orthorhombic Ca<sub>3</sub>Zn<sub>2</sub>Ga<sub>2</sub> intermetallic (space group Immm) by r2SCAN+rVV10 => volume of the conventional unit cell (14 atoms) 328.4 Å³
orthorhombic Ba<sub>3</sub>Si<sub>2</sub>Ge<sub>2</sub> (space group Immm) by r²SCAN => volume of the conventional unit cell (14 atoms) 411.6 Å³
orthorhombic lithium strontium arsenide (LiSrAs) (space group Pnma) by r2SCAN+rVV10 => volume of the conventional unit cell (Z = 4) 274.8 Å³, volume per atom 22.90 Å³
trigonal hafnium tantalum niobium nitride (HfTaNbN<sub>3</sub>) (space group P3m1) by r²SCAN => volume of the conventional unit cell (Z = 1) 65.77 Å³
trigonal SnMoS<sub>2</sub>Te<sub>2</sub> (space group P3m1) by rev-vdW-DF2 => volume of the conventional unit cell (6 atoms) 140.5 Å³
rhombohedral Ba<sub>3</sub>SiO (space group R-3) by r2SCAN+rVV10 => volume of the conventional unit cell (hexagonal axes, 30 atoms) 991.2 Å³
orthorhombic Hf<sub>2</sub>Zr<sub>2</sub>CN<sub>3</sub> (space group Imm2) by PBEsol => volume of the conventional unit cell (16 atoms) 188.8 Å³
rhombohedral sodium lithium gold carbide (Na<sub>2</sub>LiAu<sub>3</sub>C<sub>6</sub>) (space group R32) by MS2 => volume of the conventional unit cell (hexagonal axes) 697.0 Å³, number of formula units Z 3